orthorhombic TiNb<sub>2</sub>Pt in Ama2, orthorhombic by DFT-PBEsol -> volume 16.4 Å³/atom
wolframite-type ScTaO<sub>4</sub> in P2/c, monoclinic, aluminum substitutional on tantalum, sublattice concentration 1/4 by DFT-PBEsol -> energy of substitution 5.57 eV